Computed values

Q: What does the study of doping limits (r2SCAN+rVV10, against HSE06's band edges) give for MgSc2Se4 spinel?
A: The p-type doping limit above the VBM is -0.04 eV and the n-type pinning energy below the CBM is -0.23 eV.